Calculations on the point defect Pd$_\text{Hf}^{0}$ in HfPd$_2$Si$_2$ in I4/mmm (25-atom supercell) with r2SCAN yield a mean outward shift of the defect site's first shell of neighbours of 0.014 Å and a largest shift of a host atom of 0.105 Å.
With r2SCAN, we obtain for the point defect Ga$_\text{Si}^{0}$ in PtGaSi in P4/nmm (24-atom supercell) a mean outward shift of the defect site's first shell of neighbours of 0.070 Å and a largest shift of a host atom of 0.075 Å.
Calculations on the point defect V$_\text{Ni}^{0}$ (site 3 of 5) in MnNi$_{14}$As in P4/mmm (32-atom supercell) with r2SCAN yield a mean outward shift of the defect site's first shell of neighbours of -0.021 Å and a largest shift of a host atom of 0.026 Å.
Calculations on a neutral Se-on-Te antisite in SrLaAgSeTe2 in Cmcm (36-atom cell) with HSE06 (remark: doubtful: the result may have an error that comes from the set-up or the analysis) yield a mean outward shift of the defect site's first shell of neighbours of 0.017 Å.
With r2SCAN, we obtain for a neutral Ti-on-Pd antisite in TiPdGe in P-6m2 (36-atom cell) a mean outward shift of the defect site's first shell of neighbours of 0.029 Å and a largest shift of a host atom of 0.053 Å.
Calculations on the point defect V$_\text{Rh}^{0}$ (site 2 of 3) in La$_2$YRh$_4$Sb$_3$ in P$\bar{4}$m2 (30-atom supercell) with r2SCAN yield a mean outward shift of the defect site's first shell of neighbours of -0.169 Å and a largest shift of a host atom of 0.174 Å.
With r2SCAN, we obtain for the point defect Vac$_\text{In}^{0}$ (site 2 of 2) in MgIn$_2$VO$_6$ in R3 (40-atom supercell) a mean outward shift of the defect site's first shell of neighbours of 0.079 Å and a largest shift of a host atom of 0.249 Å.
Calculations on the point defect V$_\text{Si}^{0}$ in thorium disilicide (ThSi$_2$) in P6/mmm (24-atom supercell) with r2SCAN yield a mean outward shift of the defect site's first shell of neighbours of -0.083 Å and a largest shift of a host atom of 0.083 Å.